Simulation summary

K3In3SnS8 (R-3m) / r2SCAN+rVV10 shifted to the HSE06 gap / index of refraction at 589 nm for light polarized perpendicular to the c-axis: 2.43 / refractive index along the c axis at 589 nm: 2.28
terbium manganese oxide TbMnO₄ (I4₁/amd, no. 141) / r2SCAN+U shifted to the HSE06 gap / index of refraction at 589 nm for light polarized perpendicular to the c-axis: 2.09 / refractive index along the c axis at 589 nm: 2.33
CaAsO₂I (P2₁/m, no. 11) / r2SCAN shifted to the HSE06 gap+SOC / RI at 589 nm (vibration direction 51° from a): 2.08 / refractive index at 589 nm at 37° to the c axis: 2.15 / n_b(589 nm): 2.20
orthorhombic CsCu₅S₃ / r2SCAN shifted to the HSE06 gap / refractive index along the a axis at 589 nm: 3.46 / n_b(589 nm): 3.56 / refractive index along the c axis at 589 nm: 2.69
LaNiF5 (C2/c) / r2SCAN+U shifted to the HSE06 gap / n_b(589 nm): 1.50 / refractive index along the c axis at 589 nm: 1.51 / refractive index along a* (λ = 589 nm): 1.53
ytterbium bromide YbBr₂ (Pbca, no. 61) / r2SCAN shifted to the HSE06 gap+SOC / refractive index along the a axis at 589 nm: 2.01 / n_b(589 nm): 2.02 / refractive index along the c axis at 589 nm: 2.03
ZnBeGe₂N₄ (I4̄, no. 82) / r2SCAN shifted to the HSE06 gap / index of refraction at 589 nm for light polarized perpendicular to the c-axis: 2.26 / refractive index along the c axis at 589 nm: 2.27
rubidium thallium iodide RbTl₂I₃ (I4/mmm, no. 139) / r2SCAN shifted to the HSE06 gap+SOC / index of refraction at 589 nm for light polarized perpendicular to the c-axis: 2.40 / refractive index along the c axis at 589 nm: 2.34
Ba₆Rh₂AsBr₃ (C2/m, no. 12) / r2SCAN+rVV10 shifted to the HSE06 gap / refractive index at 589 nm at 35° to the c axis: 3.20 / n_b(589 nm): 3.33 / RI at 589 nm (vibration direction 53° from a): 3.41
C15H11FO (Cc) / r2SCAN+rVV10 shifted to the HSE06 gap / refractive index at 589 nm at 9° to the c axis: 1.66 / n_b(589 nm): 1.99 / refractive index at 589 nm nearly normal to the bc plane: 2.34
CoAlCl6 (C2) / r2SCAN+U+rVV10 shifted to the HSE06 gap / RI (λ = 589 nm, ⊥ ab plane): 2.00 / refractive index along the a axis at 589 nm: 2.12 / n_b(589 nm): 2.12
lithium scandium rhenium nitride Li₂ScReN₄ (I2₁2₁2₁, no. 24) / r2SCAN shifted to the HSE06 gap / refractive index along the a axis at 589 nm: 2.48 / n_b(589 nm): 2.58 / refractive index along the c axis at 589 nm: 2.60
InSb3S6 (P21/m) / r2SCAN+rVV10 shifted to the HSE06 gap / refractive index at 589 nm at 36° to the c axis: 2.96 / n_b(589 nm): 3.42 / RI at 589 nm (vibration direction 50° from a): 3.56
sodium bismuth neptunium oxide Na₂BiNpO₆ (P2₁/c, no. 14) / r2SCAN shifted to the HSE06 gap+SOC / refractive index at 589 nm at 62° to the c axis: 2.59 / n_b(589 nm): 2.61 / RI at 589 nm (vibration direction 27° from a): 2.71
C₁₅H₁₄BrMnN₂O₃S (P1̄, no. 2) / r2SCAN+rVV10 shifted to the HSE06 gap / principal refractive index at 589 nm (39° from b): 1.85 / refractive index at 589 nm nearly normal to the bc plane: 1.93 / refractive index at 589 nm at 45° to the c axis: 1.96
lead cadmium telluride Pb₄CdTe₅ (I4/mmm, no. 139) / r2SCAN shifted to the HSE06 gap+SOC / index of refraction at 589 nm for light polarized perpendicular to the c-axis: 5.29 / refractive index along the c axis at 589 nm: 3.80
Fe₅Nb(PO₄)₆ (P1, no. 1) / r2SCAN+U shifted to the HSE06 gap / RI at 589 nm (vibration direction 57° from a): 1.89 / principal refractive index at 589 nm (58° from b): 1.90 / RI at 589 nm (vibration direction 33° from a): 2.01
AgHg3SbO6 (R-3c) / r2SCAN shifted to the HSE06 gap / index of refraction at 589 nm for light polarized perpendicular to the c-axis: 2.28 / refractive index along the c axis at 589 nm: 2.14
potassium beryllium scandium fluoride KBe₂ScF₈ (C2/m, no. 12) / r2SCAN shifted to the HSE06 gap / n_b(589 nm): 1.36 / RI at 589 nm (vibration direction 20° from a): 1.37 / refractive index at 589 nm at 24° to the c axis: 1.37
PbAl2Cl8 (C2/c) / r2SCAN+rVV10 shifted to the HSE06 gap / RI (λ = 589 nm, ⊥ ab plane): 1.79 / refractive index along the a axis at 589 nm: 1.81 / n_b(589 nm): 1.81
thorium tin fluoride ThSn₂F₈ (C2/m, no. 12) / r2SCAN+rVV10 shifted to the HSE06 gap / RI at 589 nm (vibration direction 33° from a): 1.80 / n_b(589 nm): 1.83 / refractive index at 589 nm at 56° to the c axis: 1.83
Ag₂Mn₂Fe(PO₄)₃ (C2, no. 5) / r2SCAN+U shifted to the HSE06 gap / n_b(589 nm): 1.94 / refractive index at 589 nm at 3° to the c axis: 2.00 / refractive index at 589 nm nearly normal to the bc plane: 2.15
C₁₅H₁₅MnN₄O₅ (P1̄, no. 2) / r2SCAN+rVV10 shifted to the HSE06 gap / refractive index at 589 nm at 30° to the c axis: 1.72 / principal refractive index at 589 nm (59° from b): 1.76 / principal refractive index at 589 nm (31° from b): 1.87
K3OCl (Pnma) / r2SCAN+rVV10 shifted to the HSE06 gap / refractive index along the a axis at 589 nm: 1.67 / n_b(589 nm): 1.66 / refractive index along the c axis at 589 nm: 1.66